{"formula": "Zr2Co3Cu", "sg": "P63/mmc", "xc": "r2SCAN meta-GGA", "convex hull distance ΔE_hull [meV per atom]": 61, "cohesive energy [eV/atom]": 5.10, "density of states at the Fermi level [per eV per atom]": 1.01, "bare linear specific-heat coefficient γb [mJ/(mol K²)]": 14.22, "theoretical density [g/cm3]": 8.19}
{"formula": "LaCoC2", "sg": "P4_1, tetragonal", "xc": "r2SCAN meta-GGA", "convex hull distance ΔE_hull [meV per atom]": 0.0, "cohesive energy [eV/atom]": 6.28, "density of states at the Fermi level [per eV per atom]": 0.07, "bare linear specific-heat coefficient γb [mJ/(mol K²)]": 0.64, "theoretical density [g/cm3]": 6.83}
{"formula": "Nb3Fe8Ni", "sg": "R3m, rhombohedral", "xc": "r2SCAN meta-GGA", "convex hull distance ΔE_hull [meV per atom]": 75, "cohesive energy [eV/atom]": 5.09, "density of states at the Fermi level [per eV per atom]": 0.96, "bare linear specific-heat coefficient γb [mJ/(mol K²)]": 27.1, "theoretical density [g/cm3]": 8.30}
{"formula": "Ba3Se2Te", "sg": "P-3m1, trigonal", "xc": "PET-OMAD-S (machine-learned potential)", "minimum optical phonon frequency ω_min at the Γ point (imaginary modes negative) [1/cm]": 57.09, "linear CTE α_avg (300 K) [ppm/K]": 18.05, "linear thermal expansion coefficient perpendicular to the c axis at 300 K [ppm/K]": 9.263, "αc at 300 K [ppm/K]": 35.63, "Grüneisen γ(300 K)": 1.747, "heat capacity at 300 K under constant pressure [J/(mol K)]": 151.44}
{"formula": "CoRh2Pt9", "sg": "P4/mmm", "xc": "r2SCAN meta-GGA", "convex hull distance ΔE_hull [meV per atom]": 10, "cohesive energy [eV/atom]": 5.62, "density of states at the Fermi level [per eV per atom]": 1.30, "bare linear specific-heat coefficient γb [mJ/(mol K²)]": 36.8, "theoretical density [g/cm3]": 18.92, "energy of formation including the spin-orbit interaction [eV/atom]": -0.054}
{"formula": "technetium trichloride (TcCl3)", "sg": "C2/m, monoclinic", "case": "atomically thin sheet, 2-layer-thick film", "xc": "PBEsol+DMFT", "Sommerfeld constant [mJ/(mol K²)]": 32.080}
{"formula": "Cu2ZrTe3", "sg": "C2/m, monoclinic", "xc": "r2SCAN+rVV10", "convex hull distance ΔE_hull [meV per atom]": 0.0, "cohesive energy [eV/atom]": 4.22, "density of states at the Fermi level [per eV per atom]": 0.02, "bare linear specific-heat coefficient γb [mJ/(mol K²)]": 0.36, "theoretical density [g/cm3]": 6.70, "energy of formation including the spin-orbit interaction [eV/atom]": -0.588}
{"formula": "HfRh4In2Si", "sg": "P4/mmm, tetragonal", "xc": "PBEsol+DMFT", "Sommerfeld constant [mJ/(mol K²)]": 8.816}
{"formula": "Sc2Mo3Si4", "sg": "P2_1/c, monoclinic", "xc": "r2SCAN meta-GGA", "convex hull distance ΔE_hull [meV per atom]": 13, "cohesive energy [eV/atom]": 5.58, "density of states at the Fermi level [per eV per atom]": 0.30, "bare linear specific-heat coefficient γb [mJ/(mol K²)]": 6.48, "theoretical density [g/cm3]": 5.81}
{"formula": "amorphous Ti58Nb23Bi14Si5 oxide", "xc": "r2SCAN+rVV10", "remark": "a learned potential made the glass", "vibrational entropy (300 K) [k_B per atom]": 2.29, "zero-point vibrational energy [meV per atom]": 72.2}
{"formula": "Y3Mg3RhCuAg", "sg": "P-6, hexagonal", "xc": "r2SCAN meta-GGA", "convex hull distance ΔE_hull [meV per atom]": 0.0, "cohesive energy [eV/atom]": 3.70, "density of states at the Fermi level [per eV per atom]": 0.88, "bare linear specific-heat coefficient γb [mJ/(mol K²)]": 18.72, "theoretical density [g/cm3]": 5.18}
{"formula": "palladium diarsenide (PdAs2)", "sg": "Pnnm, orthorhombic", "xc": "r2SCAN, harmonic", "upper-to-lower edge frequency ratio of the lowest phonon band gap (r2SCAN, 1 if no gap)": 1, "zero-point energy (r2SCAN) [meV per atom]": 33.2, "S_vib(298 K, r2SCAN) [J/(mol K)]": 93.6}